formula & space group & method & result \\
\hline
corundum-type cobaltic oxide & - & r2SCAN+U & V/N 8.5 Å³/atom \\
tetragonal Sc2Pd2Pb & No. 127 & r2SCAN & bulk modulus 104 GPa \\